Within GGA-PBEsol, cadmium indium selenide (CdIn2Se4) (space group P-42m, no. 111) is found to have a lowest optical phonon at the zone centre (negative if imaginary) of 49.90 cm⁻¹.

Within r²SCAN, Al5AsSb4 (space group R3m, no. 160) ([1-100] axis strained uniaxially by +2%) is found to have an energy relative to the unstrained cell of 3.091 meV/atom and a uniaxial stress, positive in tension of 1.766 GPa.

antifluorite rubidium oxide was studied in r²SCAN, where its lowest optical phonon at the zone centre (negative if imaginary) equals 108.0 cm⁻¹, its mean lattice thermal conductivity at 300 K equals 2.779 W/(m K) and its mean lattice thermal conductivity at 300 K with a single isotope of each element equals 2.784 W/(m K).

Within r2SCAN+U, 2H delafossite cuprous chromite (calculated at 600 K) is found to have a lattice thermal conductivity (a) of 24 W/(m K), a lattice thermal conductivity (b) of 24 W/(m K) and a lattice thermal conductivity (c) of 34 W/(m K).

Within HSE06 + SOC, holes in AuO (space group C2/c, no. 15) is found to have a Seebeck coefficient at 300 K (doping 1e+18 per cm³) of 73 μV/K, a Seebeck coefficient at 300 K (doping 1e+19 per cm³) of 138 μV/K, a Seebeck coefficient at 300 K (doping 1e+20 per cm³) of 159 μV/K and a Seebeck coefficient at 300 K (doping 1e+21 per cm³) of 36 μV/K.

When ZnTiO3 (R-3) is measured, the band gap is 3.1 eV. Within HSE, ilmenite-type zinc metatitanate is found to have a theoretical smallest direct gap of 4.795 eV.

In the lab, CaCuP2O7 (P21/c) shows a static permittivity of 7.33 (ceramic, at microwave frequency). CaCuP2O7 (space group P21/c) was studied in r2SCAN+D3, with HSE06's ε∞, where its static permittivity equals 7.5.

Within PET-OMat-S (machine-learned potential), chalcopyrite AuInTe2 is found to have a shear modulus (Hill average) of 15.27 GPa, a Young's modulus (Hill average) of 40.87 GPa, an elastic constant C11 of 54.09 GPa, an elastic constant C12 of 35.59 GPa, an elastic constant C13 of 36.43 GPa and an elastic constant C33 of 55.03 GPa.

NaTlMnCl4 (space group P2_1/m, no. 11) was studied in r2SCAN+U+rVV10, where its largest spin moment within a sphere equals 4.29 μB.

Within HSE, LiSnAs (10-11) (space group R-3m, no. 166) (14.4-Å-thick slab) is found to have a surface ionization energy of 3.80 eV.

Rb2Cu2SSe (space group Amm2, no. 38) was studied in HSE, where its volume equals 32.6 Å³/atom.

Within PBEsol + SOC, YPt2In (space group P6_3/mmc, no. 194) is found to have an electron phonon coupling lambda of 0.43, a three lowest branches share of lambda of 21 %, a superconducting temperature of 0.32 K, a superconducting temperature anisotropic of 0.35 K, a superconducting temperature by McMillan's formula of 0.37 K and a superconducting temperature by Allen and Dynes formula of 0.38 K.

Sr2YAsO6 (space group R-3, no. 148) was studied in r2SCAN shifted to the HSE06 gap, where its onset of direct absorption at 1 per μm equals 6.50 eV, its theoretical onset above band gap equals 0.75 eV, its onset of direct absorption at 10 per μm equals 6.83 eV, its direct absorption at 589 nm equals 0.00 per μm and its efficiency of an ideal solar cell 0.5 μm thick by direct absorption equals 0.0 %.

Within r2SCAN + SOC, InAlO3 (space group R-3, no. 148) is found to have a valence spin splitting of 0.00 meV, a valence spin splitting coefficient α of 0.00 eV Å, a conduction spin splitting of 0.00 meV and a conduction spin splitting coefficient α of 0.00 eV Å.

Within HSE06 + SOC, MgHgSe2 (space group R3m, no. 160) is found to have a undoped Seebeck coefficient with scattering by density of states (600 K) of -838 μV/K and a undoped Seebeck coefficient with scattering by density of states (900 K) of -555 μV/K.

La4Pd2O (space group I4/mmm) was studied in r²SCAN, where its magnetisation equals 0.020 T and its spin polarisation at Fermi level equals 10 %.

Within r2SCAN+rVV10 with HSE06 band edges, P3121 Se(10-10) on Fm-3m CaF2(110), fit 2 is found to have a valence offset (film less substrate) of 3.66 eV and a conduction offset (film less substrate) of -4.26 eV.

HfZr3Mo8 (space group R3m, no. 160) was studied in r²SCAN, where its permittivity at 633 nm (ε1) equals 0.94 and its permittivity at 633 nm (ε2) equals 41.

Sr2PO3N (space group Pnma) was studied in r2SCAN+rVV10, where its volume equals 13.8 Å³/atom.

Experiment gives Ge (Fd-3m) an electronic permittivity of 15.8 (table mostly at 300 K) and a refractive index of 4.2 (at 2100 nm). Within r²SCAN, Ge (space group P43212) is found to have an electronic permittivity of 26.3, an ionic permittivity of 0.45, a refractive index of 5.12, a birefringence of 0.635, a reflectance below the gap of 0.453 and an electronic polarisability of 4.46 Å³ per formula unit.

A random alloy of Sc2GeSiO7 (space group C2/m, no. 12) was studied in HSE, where its theoretical band gap equals 6.43 eV.

NbOTe4Cl4 (space group P-1, no. 2) was studied in HSE, where its theoretical least direct gap equals 1.20 eV, its theoretical band gap with spin-orbit coupling equals 1.16 eV and its theoretical least direct gap with spin-orbit coupling equals 1.20 eV.

Cr2Rh3 (space group I4/mmm, no. 139) was studied in r²SCAN, where its shear modulus equals 118 GPa, its Young's modulus equals 296 GPa, its Poisson ratio equals 0.25, its density equals 10.1 g/cm³, its hydrostatic bulk modulus equals 201 GPa and its universal anisotropy index equals 0.70.

Experiment gives Co2TiAl (Fm-3m) a = 5.846 Å (L21 Heusler, polycrystal, X-ray Debye-Scherrer). Within revTPSS, Heusler Co2TiAl is found to have a lattice constant a of 5.771 Å.

Measurements on ScN (Fm-3m) find a formation enthalpy of -285 kJ/mol (298 K). Within RPA@r2SCAN, zincblende scandium nitride (space group F-43m, no. 216) is found to have an energy of formation of -1.69 eV/atom.

Within r²SCAN, Zr3BN (space group Cmcm) is found to have an interband ε2 (3 eV) of 11 and an interband ε2 (5 eV) of 9.0.

Within PET-MAD-S 1.6 (machine-learned potential), BaSnZnSb2 (space group Cmc2_1, no. 36) is found to have a lowest optical phonon at the zone centre (negative if imaginary) of 43.81 cm⁻¹.

Co2Al3 (space group I4/mmm, no. 139) (at 4.5 gigapascals) was studied in TM, where its net moment equals 0.21 μB/atom.

Within r2SCAN + SOC, ZnInGaTe4 (space group I-4, no. 82) is found to have a undoped conductivity over relaxation time (a, 600 K) of 3.1e-05 ×10¹⁸ per Ω m s, a undoped conductivity over relaxation time (a, 900 K) of 0.0037 ×10¹⁸ per Ω m s, a undoped conductivity over relaxation time (c, 600 K) of 2.4e-05 ×10¹⁸ per Ω m s and a undoped conductivity over relaxation time (c, 900 K) of 0.0028 ×10¹⁸ per Ω m s.

Within r²SCAN, Y2Cu3GaAl4 (space group P-4m2, no. 115) is found to have a mean Bader basin volume (Y) of 16.2 Å³, a mean Bader basin volume (Cu) of 24.2 Å³, a mean Bader basin volume (Ga) of 23.9 Å³ and a mean Bader basin volume (Al) of 11.4 Å³.

Within r2SCAN+rVV10, C16H36Ag2N8O8 (space group P-1, no. 2) is found to have an energy above hull of 182 meV/atom, a cohesive energy of 4.27 eV/atom and a density of 2.03 g/cm³.

V4InAl (space group P4/mmm, no. 123) was studied in r²SCAN, where its quadrupole coupling size (Al) equals 8.27 MHz and its highest NQR line (Al) equals 2.48 MHz.